First-principles data

r²SCANh predicts that CaScAuB3C3Bi (R3) has an energy of formation of -0.39 eV per atom.
DFT-r2SCAN gives Li₄MgN₂ (Immm) an energy of formation of -0.41 eV per atom.
DFT-r2SCAN predicts that FeRu4ZnGa2 (P4/mmm) has an energy of formation of -0.18 eV per atom.
r²SCAN+rVV10 predicts that Pu₃IBr₇ (Cm) has an energy of formation of -1.81 eV per atom.